At the DFT (r2SCAN) level, wolframite InTaO4 [P2/c] (+2.25% shear strain between [100] and [010]) shows a ΔE vs. the undeformed cell of 1.459 meV atom⁻¹ and a shearing stress (τ) of 1.706 GPa. At the DFT (r2SCAN) level, ordered Ge<sub>0.625</sub>Si<sub>0.375</sub> [Cm] ((010) plane strained biaxially by -1%) shows a ΔE vs. the undeformed cell of 2.638 meV atom⁻¹ and a direction-averaged in-plane stress σ<sub>ip</sub> (positive for tension) of -1.975 GPa. According to rev-vdW-DF2, Hf<sub>2</sub>ZrTiSe<sub>8</sub> [P2] ((100) biaxial strain, ε<sub>∥</sub> = +1.6%, ε<sub>⊥</sub> = 0) has a ΔE vs. the undeformed cell of 4.598 meV atom⁻¹ and a direction-averaged in-plane stress σ<sub>ip</sub> (positive for tension) of 2.021 GPa. According to DFT (PBEsol), CaZn2P2 [P-3m1] (+3% biaxial strain in the (0001) plane) has a ΔE vs. the undeformed cell of 16.82 meV atom⁻¹ and a direction-averaged in-plane stress σ<sub>ip</sub> (positive for tension) of 4.706 GPa. According to DFT (PBEsol), Na<sub>5</sub>AgAs<sub>2</sub>S<sub>8</sub> [Pm] (+0.75% uniaxial deformation along [010]) has a ΔE vs. the undeformed cell of 0.086 meV atom⁻¹ and a σ (uniaxial, tension positive) of 0.233 GPa. According to MACE-MPA-0 (machine-learned potential), CaBi<sub>2</sub>SnO<sub>6</sub> [R3] (-0.5% uniaxial deformation along [11-20]) has a ΔE vs. the undeformed cell of 0.050 meV atom⁻¹ and a σ (uniaxial, tension positive) of -0.209 GPa. According to DFT (r2SCAN), LiAuH2 [R-3m] (-3% uniaxial strain along [11-20], other dimensions held) has a ΔE vs. the undeformed cell of 1.876 meV atom⁻¹ and a σ (uniaxial, tension positive) of -1.967 GPa. At the EAM (force field) level, MoNi3 [Pmmn] (+0.8% biaxial strain in the (001) plane) shows a ΔE vs. the undeformed cell of 0.867 meV atom⁻¹ and a direction-averaged in-plane stress σ<sub>ip</sub> (positive for tension) of 1.445 GPa.